* V2MnS4 (#43): r2SCAN+rVV10 density 4.01 g cm⁻³, E_coh 4.82 eV per atom, Fermi-level density of states 0.425 per eV per atom
* Co2Rb5F12 (#83): r2SCAN+U density 3.76 g cm⁻³, signed distance to the hull of all other phases (positive above) 19 meV/atom
* InAuBa (#62): PBE density 8.41 g cm⁻³, E_coh 3.05 eV per atom, Fermi-level density of states 0.32 per eV per atom
* LiInSb (F-43m): r2SCAN density 5.79 g cm⁻³, signed distance to the hull of all other phases (positive above) 144 meV/atom, E_coh 2.47 eV per atom, Fermi-level density of states 0.27 per eV per atom
* PbSnF4 (R-3m): r2SCAN density 6.59 g cm⁻³, E_coh 4.01 eV per atom [experiment: PbSnF4 (tetragonal, P4/nmm): density = 6.57 g/cm³ (X-ray density)]
* β-tin silicon (#141): PBE density 3.04 g cm⁻³, signed distance to the hull of all other phases (positive above) 290 meV/atom, E_coh 4.27 eV per atom, Fermi-level density of states 0.36 per eV per atom [experiment: Si (diamond, Fd-3m): cohesive energy = 456 kJ/mol; Si (α): density = 2.33 g/cm³ (298 K)]
* GaSr2SbO6 (#148): r2SCAN density 6.30 g cm⁻³, signed distance to the hull of all other phases (positive above) -13 meV/atom, E_coh 5.07 eV per atom [experiment: GaSr2SbO6 (tetragonal, I4/m): density = 6.22 g/cm³]
* Bi2Ag (#140): r2SCAN density 10.95 g cm⁻³, signed distance to the hull of all other phases (positive above) 170 meV/atom, E_coh 2.31 eV per atom, Fermi-level density of states 0.39 per eV per atom
* PdLi2SiO4 (#129): r2SCAN density 3.82 g cm⁻³, E_coh 4.98 eV per atom
* Ca3BN3 (#123): r2SCAN density 2.82 g cm⁻³, signed distance to the hull of all other phases (positive above) -53 meV/atom, E_coh 5.10 eV per atom
* Pt8YbRb (#191): r2SCAN density 13.43 g cm⁻³, E_coh 5.04 eV per atom, Fermi-level density of states 1.05 per eV per atom
* cesium hexafluoroaurate (#148): r2SCAN+rVV10 density 5.49 g cm⁻³, signed distance to the hull of all other phases (positive above) -155 meV/atom, E_coh 2.99 eV per atom
* VK3Se4 (#217): PBE density 3.10 g cm⁻³, E_coh 3.34 eV per atom
* Ca3Be4N10 (#75): PBE density 2.36 g cm⁻³, signed distance to the hull of all other phases (positive above) 98 meV/atom, E_coh 4.95 eV per atom
* Be2Cu3H (#139): r2SCAN density 6.56 g cm⁻³, signed distance to the hull of all other phases (positive above) 159 meV/atom, E_coh 3.52 eV per atom, Fermi-level density of states 0.25 per eV per atom
* NbV2CN2 (#71): PBEsol density 6.968 g cm⁻³, mean distance to the closest neighbouring atom 2.068 Å, a-axis length 2.958 Å, b lattice parameter 4.242 Å, unit cell dimension c 8.920 Å, average of the 6 shortest interatomic distances from the V site 2.086 Å
* Mn6CaO12 (#2): r2SCAN+U density 3.60 g cm⁻³, signed distance to the hull of all other phases (positive above) 50 meV/atom
* CdNa2H4 (#55): r2SCAN density 3.03 g cm⁻³, signed distance to the hull of all other phases (positive above) 82 meV/atom, E_coh 1.88 eV per atom
* Au2YLi (#225): r2SCAN density 10.21 g cm⁻³, signed distance to the hull of all other phases (positive above) 45 meV/atom, E_coh 3.87 eV per atom, Fermi-level density of states 0.62 per eV per atom
* Be2KSb2 (#139): r2SCAN density 4.18 g cm⁻³, signed distance to the hull of all other phases (positive above) 43 meV/atom, E_coh 2.91 eV per atom, Fermi-level density of states 0.16 per eV per atom
* TlBiSeI2 (P21/m): rev-vdW-DF2 density 6.57 g cm⁻³, signed distance to the hull of all other phases (positive above) 27 meV/atom
* LuCuGa3 (Cmcm): r2SCAN density 8.70 g cm⁻³, signed distance to the hull of all other phases (positive above) 7 meV/atom, E_coh 3.79 eV per atom, Fermi-level density of states 0.18 per eV per atom
* MnSi2B2O8 (#150): r2SCAN+U density 3.30 g cm⁻³
* Be2Ir2Gd (#139): r2SCAN density 12.12 g cm⁻³, E_coh 5.88 eV per atom, Fermi-level density of states 0.30 per eV per atom
* Mo3TeSe4S (#156): r2SCAN+rVV10 density 6.73 g cm⁻³, signed distance to the hull of all other phases (positive above) 29 meV/atom, E_coh 4.51 eV per atom, Fermi-level density of states 0.03 per eV per atom
* Hg2Ca (#191): r2SCAN density 9.69 g cm⁻³, signed distance to the hull of all other phases (positive above) -35 meV/atom, E_coh 1.53 eV per atom, Fermi-level density of states 0.42 per eV per atom
* PaBaO2N (#127): r2SCAN density 8.05 g cm⁻³, signed distance to the hull of all other phases (positive above) -27 meV/atom, E_coh 6.76 eV per atom
* Sn2MnO6 (#113): r2SCAN+U density 6.43 g cm⁻³, signed distance to the hull of all other phases (positive above) 44 meV/atom
* Na4IF3 (#221): PBEsol density 2.892 g cm⁻³, mean distance to the closest neighbouring atom 2.705 Å, a-axis length 5.410 Å, average nearest-neighbor distance around I (CN = 6) 2.705 Å, average nearest-neighbor distance around F (CN = 6) 2.705 Å
* Ru2CoO4 (#227): r2SCAN+U density 6.99 g cm⁻³, signed distance to the hull of all other phases (positive above) 100 meV/atom, Fermi-level density of states 0.34 per eV per atom
* hexagonal lithium iodate: PBE density 4.29 g cm⁻³, signed distance to the hull of all other phases (positive above) 14 meV/atom, E_coh 3.38 eV per atom [experiment: density = 4.49 g/cm³]
* Mn2NiCuAs2 (P-4m2): r2SCAN density 6.79 g cm⁻³, E_coh 3.75 eV per atom, Fermi-level density of states 0.184 per eV per atom